Compound, Theory, Remark, Result
amorphous Sn70Zn30 oxide, r²SCAN+rVV10, a learned potential made the glass; this method failed its lab check; its conductivities tend to be low, Allen-Feldman thermal conductivity (600 K) 0.930 W/(m K)
glassy 64.4HfO2·13Nb2O5·22.6TiO2, r²SCAN+rVV10, a learned potential made the glass; this method failed its lab check; its conductivities tend to be low, Allen-Feldman thermal conductivity (100 K) 0.394 W/(m K); Allen-Feldman thermal conductivity (150 K) 0.554 W/(m K); Allen-Feldman thermal conductivity (200 K) 0.678 W/(m K); Allen-Feldman thermal conductivity (250 K) 0.770 W/(m K); Allen-Feldman thermal conductivity (400 K) 0.926 W/(m K); Allen-Feldman thermal conductivity (500 K) 0.976 W/(m K)
amorphous Sn48Zn34W18 oxide, r²SCAN+rVV10, a learned potential made the glass; this method failed its lab check; its conductivities tend to be low, Allen-Feldman thermal conductivity (600 K) 0.791 W/(m K)
"glassy B30C60H10 (at.%, density 1.807 g/cm³)", r²SCAN+rVV10, a learned potential made the glass; this method failed its lab check; its conductivities tend to be low, Allen-Feldman thermal conductivity (600 K) 1.94 W/(m K)
glassy (ZnO)0.53(SnO2)0.47, r²SCAN+rVV10, a learned potential made the glass; this method failed its lab check; its conductivities tend to be low, Allen-Feldman thermal conductivity (600 K) 0.929 W/(m K)
amorphous Si67N23H10 at 2.348 g/cm³, r²SCAN+rVV10, a learned potential made the glass; this method failed its lab check; its conductivities tend to be low, Allen-Feldman thermal conductivity (100 K) 0.394 W/(m K); Allen-Feldman thermal conductivity (150 K) 0.542 W/(m K); Allen-Feldman thermal conductivity (200 K) 0.634 W/(m K); Allen-Feldman thermal conductivity (250 K) 0.692 W/(m K); Allen-Feldman thermal conductivity (400 K) 0.776 W/(m K); Allen-Feldman thermal conductivity (500 K) 0.801 W/(m K)
glassy Ge50Sb20S30, r²SCAN+rVV10, a learned potential made the glass; this method failed its lab check; its conductivities tend to be low, Allen-Feldman thermal conductivity (100 K) 0.191 W/(m K); Allen-Feldman thermal conductivity (150 K) 0.208 W/(m K); Allen-Feldman thermal conductivity (200 K) 0.215 W/(m K); Allen-Feldman thermal conductivity (250 K) 0.218 W/(m K); Allen-Feldman thermal conductivity (400 K) 0.222 W/(m K); Allen-Feldman thermal conductivity (500 K) 0.223 W/(m K)
glassy La20Al20O60, r²SCAN+rVV10, a learned potential made the glass; this method failed its lab check; its conductivities tend to be low, Allen-Feldman thermal conductivity (100 K) 0.392 W/(m K); Allen-Feldman thermal conductivity (150 K) 0.541 W/(m K); Allen-Feldman thermal conductivity (200 K) 0.647 W/(m K); Allen-Feldman thermal conductivity (250 K) 0.721 W/(m K); Allen-Feldman thermal conductivity (400 K) 0.837 W/(m K); Allen-Feldman thermal conductivity (500 K) 0.873 W/(m K)
glassy Ge46As18Se36, r²SCAN+rVV10, a learned potential made the glass; this method failed its lab check; its conductivities tend to be low, Allen-Feldman thermal conductivity (100 K) 0.178 W/(m K); Allen-Feldman thermal conductivity (150 K) 0.192 W/(m K); Allen-Feldman thermal conductivity (200 K) 0.198 W/(m K); Allen-Feldman thermal conductivity (250 K) 0.201 W/(m K); Allen-Feldman thermal conductivity (400 K) 0.204 W/(m K); Allen-Feldman thermal conductivity (500 K) 0.205 W/(m K)
glassy Ge8Se61S31, r²SCAN+rVV10, a learned potential made the glass; this method failed its lab check; its conductivities tend to be low, Allen-Feldman thermal conductivity (100 K) 0.120 W/(m K); Allen-Feldman thermal conductivity (150 K) 0.125 W/(m K); Allen-Feldman thermal conductivity (200 K) 0.127 W/(m K); Allen-Feldman thermal conductivity (250 K) 0.128 W/(m K); Allen-Feldman thermal conductivity (400 K) 0.130 W/(m K); Allen-Feldman thermal conductivity (500 K) 0.130 W/(m K)
glassy Si65C17N18 (density 2.502 g/cm³), r²SCAN+rVV10, a learned potential made the glass; this method failed its lab check; its conductivities tend to be low, Allen-Feldman thermal conductivity (600 K) 0.981 W/(m K)
glassy 77.1SiO2·11.7P2O5·11.2SrO, r²SCAN+rVV10, a learned potential made the glass; the cells have voids; this method failed its lab check; its conductivities tend to be low, Allen-Feldman thermal conductivity (600 K) 0.910 W/(m K)
glassy Ge12As7S81, r²SCAN+rVV10, a learned potential made the glass; this method failed its lab check; its conductivities tend to be low, Allen-Feldman thermal conductivity (100 K) 0.143 W/(m K); Allen-Feldman thermal conductivity (150 K) 0.155 W/(m K); Allen-Feldman thermal conductivity (200 K) 0.161 W/(m K); Allen-Feldman thermal conductivity (250 K) 0.165 W/(m K); Allen-Feldman thermal conductivity (400 K) 0.169 W/(m K); Allen-Feldman thermal conductivity (500 K) 0.170 W/(m K)
glassy 81SiO2·12.5Al2O3·6.5Y2O3, r²SCAN+rVV10, a learned potential made the glass; this method failed its lab check; its conductivities tend to be low, Allen-Feldman thermal conductivity (100 K) 0.451 W/(m K); Allen-Feldman thermal conductivity (150 K) 0.626 W/(m K); Allen-Feldman thermal conductivity (200 K) 0.749 W/(m K); Allen-Feldman thermal conductivity (250 K) 0.837 W/(m K); Allen-Feldman thermal conductivity (400 K) 0.993 W/(m K); Allen-Feldman thermal conductivity (500 K) 1.05 W/(m K)
glassy Si0.95Zr0.05O0.068N1.288, r²SCAN+rVV10, a learned potential made the glass; this method failed its lab check; its conductivities tend to be low, Allen-Feldman thermal conductivity (600 K) 1.70 W/(m K)
glassy Ge45S55, r²SCAN+rVV10, a learned potential made the glass; this method failed its lab check; its conductivities tend to be low, Allen-Feldman thermal conductivity (600 K) 0.259 W/(m K)
glassy Ge24Sb38Se38, r²SCAN+rVV10, a learned potential made the glass; this method failed its lab check; its conductivities tend to be low, Allen-Feldman thermal conductivity (600 K) 0.162 W/(m K)
glassy (SnO2)0.626(ZnO)0.257(In2O3)0.117, r²SCAN+rVV10, a learned potential made the glass; this method failed its lab check; its conductivities tend to be low, Allen-Feldman thermal conductivity (600 K) 0.889 W/(m K)
glassy (SiO2)0.9(GeO2)0.1, r²SCAN+rVV10, a learned potential made the glass; this method failed its lab check; its conductivities tend to be low, Allen-Feldman thermal conductivity (600 K) 1.04 W/(m K)
glassy As29Sb22Te19Se30, r²SCAN+rVV10, a learned potential made the glass; this method failed its lab check; its conductivities tend to be low, Allen-Feldman thermal conductivity (600 K) 0.147 W/(m K)
glassy Al40O60, r²SCAN+rVV10, a learned potential made the glass; this method failed its lab check; its conductivities tend to be low, Allen-Feldman thermal conductivity (600 K) 1.93 W/(m K)
glassy 71.7ZrO2·19.6SrO·8.7Al2O3, r²SCAN+rVV10, a learned potential made the glass; this method failed its lab check; its conductivities tend to be low, Allen-Feldman thermal conductivity (100 K) 0.441 W/(m K); Allen-Feldman thermal conductivity (150 K) 0.620 W/(m K); Allen-Feldman thermal conductivity (200 K) 0.748 W/(m K); Allen-Feldman thermal conductivity (250 K) 0.838 W/(m K); Allen-Feldman thermal conductivity (400 K) 0.981 W/(m K); Allen-Feldman thermal conductivity (500 K) 1.02 W/(m K)
glassy (SnO2)0.78(In2O3)0.22, r²SCAN+rVV10, a learned potential made the glass; this method failed its lab check; its conductivities tend to be low, Allen-Feldman thermal conductivity (100 K) 0.425 W/(m K); Allen-Feldman thermal conductivity (150 K) 0.565 W/(m K); Allen-Feldman thermal conductivity (200 K) 0.664 W/(m K); Allen-Feldman thermal conductivity (250 K) 0.733 W/(m K); Allen-Feldman thermal conductivity (400 K) 0.841 W/(m K); Allen-Feldman thermal conductivity (500 K) 0.874 W/(m K)
glassy Al0.75Mg0.25O1.179N0.131, r²SCAN+rVV10, a learned potential made the glass; this method failed its lab check; its conductivities tend to be low, Allen-Feldman thermal conductivity (100 K) 0.603 W/(m K); Allen-Feldman thermal conductivity (150 K) 0.951 W/(m K); Allen-Feldman thermal conductivity (200 K) 1.21 W/(m K); Allen-Feldman thermal conductivity (250 K) 1.40 W/(m K); Allen-Feldman thermal conductivity (400 K) 1.71 W/(m K); Allen-Feldman thermal conductivity (500 K) 1.81 W/(m K)